Simulation summary

According to r2SCAN meta-GGA, CePdIn$_4$ (Cmcm) has an electronic density of states at the Fermi level N(E$_F$) of 0.36 per eV per atom. According to r2SCAN meta-GGA, ZrCuGe$_2$ (P4/nmm) has an electronic density of states at the Fermi level N(E$_F$) of 0.40 per eV per atom. According to r2SCAN meta-GGA, Sc6NiRh2 (Fmmm) has an electronic density of states at the Fermi level N(E$_F$) of 0.72 per eV per atom. At the r2SCAN meta-GGA level, Sr$_4$Mg$_3$Ag$_2$ (C2/m) shows an electronic density of states at the Fermi level N(E$_F$) of 0.71 per eV per atom.